First-principles data

Calculations on Ta3VO8 (Cm) with r²SCAN yield a cell volume V of 313.9 Å³ and a number of formula units Z of 2.
With MS-PBEl, we obtain for PdIrGe (palladium iridium germanide) (P4/nmm) a volume of the unit cell (Z = 2) of 92.23 Å³.
Calculations on Hf<sub>3</sub>SnC (hafnium tin carbide) (Cmcm) with r²SCAN yield a conventional cell volume (20 atoms) of 363.6 Å³.
With SevenNet-l3i5 (machine-learned potential), we obtain for Ga<sub>2</sub>PSb (Pmn2<sub>1</sub>) a conventional cell volume of 198.6 Å³ and a number of formula units Z of 2.
Calculations on Li<sub>2</sub>MgNb<sub>2</sub>O<sub>7</sub> (lithium magnesium niobium oxide) (I4/mmm) with PBE yield a volume of the unit cell of 283.0 Å³, a number of atoms in the cell of 24 and a volume per atom of 11.79 Å³.
With PET-OMat-S (machine-learned potential), we obtain for ZrFeC<sub>2</sub> (zirconium iron carbide) (P4/nmm) a unit-cell volume of 81.58 Å³ and a number of formula units Z of 2.
Calculations on Sr<sub>4</sub>V<sub>3</sub>O<sub>10</sub> (strontium vanadium oxide) (I4/mmm) with r²SCAN yield a volume of the unit cell (Z = 2) of 410.0 Å³.
With r²SCAN, we obtain for K<sub>3</sub>LiMgNiAs<sub>2</sub>S<sub>2</sub> (P222<sub>1</sub>) a volume of the unit cell (Z = 2) of 491.6 Å³.
Calculations on VNi<sub>2</sub>Si<sub>3</sub> (vanadium nickel silicide) (P-4m2) with vdW-DF3-opt2 yield a unit cell volume (6 atoms) of 80.37 Å³ and a volume per atom of 13.39 Å³.
With r2SCAN+rVV10, we obtain for MgHg4Se5 (I-4m2) a unit cell volume of 567.6 Å³ and a number of atoms in the cell of 20.
With LDA, we obtain for Pb<sub>2</sub>Si<sub>3</sub>Ge<sub>5</sub> (R3m) a conventional cell volume (hexagonal axes) of 713.2 Å³ and a number of formula units Z of 3.
Calculations on Li<sub>2</sub>Al<sub>2</sub>SeS<sub>3</sub> (Pc) with r²SCAN yield a conventional cell volume of 331.4 Å³ and a number of formula units Z of 2.
Calculations on B20 PtAl (P213) with HISS yield a unit cell volume of 114.5 Å³ and a number of atoms in the cell of 8.
Calculations on the Hf-Au compound Hf<sub>2</sub>Au (I4/mmm) with PET-MAD-S 1.6 (machine-learned potential) yield a unit-cell volume (Z = 2) of 121.5 Å³ and a volume per atom of 20.25 Å³.
With r2SCAN+rVV10, we obtain for the Mo-Mn-Ni compound MoMnNi<sub>2</sub> (I4/mmm) (remark: doubtful) a conventional cell volume of 96.39 Å³ and a number of formula units Z of 2.
With PBE, we obtain for TaNbSb<sub>2</sub> (tantalum niobium antimonide) (Imm2) a volume of the conventional unit cell (8 atoms) of 171.2 Å³.
Calculations on CsCl<sub>2</sub> (cesium chloride) (C2/m) with HSE06 yield a volume of the conventional unit cell (12 atoms) of 514.6 Å³ and a volume per atom of 42.88 Å³.
With r²SCAN, we obtain for Hf<sub>2</sub>CdC (hafnium cadmium carbide) (P6<sub>3</sub>/mmc) a cell volume of 140.2 Å³, a number of atoms in the cell of 8 and a volume per atom of 17.52 Å³.
With PBE, we obtain for TiNiGe<sub>2</sub>Si<sub>2</sub> (C2) a unit-cell volume of 177.2 Å³ and a number of formula units Z of 2.
Calculations on La<sub>2</sub>MgBeS<sub>5</sub> (lanthanum magnesium beryllium sulfide) (Cmc2<sub>1</sub>) with PBE yield a volume of the unit cell (36 atoms) of 749.2 Å³.
With BEEF-vdW, we obtain for Zr<sub>3</sub>MnO (zirconium manganese oxide) (Pm-3m) a conventional cell volume of 88.40 Å³ and a number of formula units Z of 1.
With r²SCAN, we obtain for Sr<sub>3</sub>Cu<sub>2</sub>AgAs<sub>3</sub> (strontium copper silver arsenide) (R32) a unit-cell volume (hexagonal axes) of 632.3 Å³ and a number of atoms in the cell of 27.
With SevenNet-l3i5 (machine-learned potential), we obtain for the V-Pd-Cu-Au compound VPd<sub>6</sub>CuAu (Cm) a unit cell volume of 271.9 Å³, a number of formula units Z of 2 and a volume per atom of 15.11 Å³.
With MACE-MPA-0 (machine-learned potential), we obtain for Al<sub>4</sub>MgZnO<sub>8</sub> (aluminum magnesium zinc oxide) (F-43m) a unit cell volume of 545.1 Å³ and a number of formula units Z of 4.